Calculated properties

We ran r2SCAN meta-GGA on TiFe2Al (P4/mmm) and found that its E_f is -0.19 eV atom⁻¹.
When La2Ir3In5 (Cmc21) is calculated with r2SCAN meta-GGA, the E_f is -0.60 eV atom⁻¹.